Ta<sub>2</sub>Se(001) grown on Ru(0001) by r²SCAN+rVV10 => separation work 1.58 J/m2, minimum atom–atom distance between film and substrate 2.44 angstrom, Φ(Ta<sub>2</sub>Se) − Φ(Ru) -1.39 eV